{"formula": "CsICl6", "sg": "R-3m", "xc": "SevenNet-l3i5 (machine-learned potential)", "unit cell volume (hexagonal axes) [Å³]": 932.3, "number of formula units Z": 3}
{"formula": "intermetallic Mg2Pd9Ag", "sg": "P4/mmm", "xc": "DFT (r2SCAN)", "unit cell volume (Z = 1) [Å³]": 183.0, "volume per atom [Å³]": 15.25}